Calculated properties

crystal	space group	functional	DOS effective mass md* of the conduction band [m0]	effective conduction band density of states (300 K) [cm^-3]	ΔE to next CB [eV]	hole effective mass [m0]	hole DOS effective mass [m0]	effective valence band density of states (300 K) [cm^-3]
monoclinic Na₂ThGeS₄	P2/m, no. 10	r2SCAN meta-GGA	1.4	4.3e+19	0.25	0.67	1.1	2.9e+19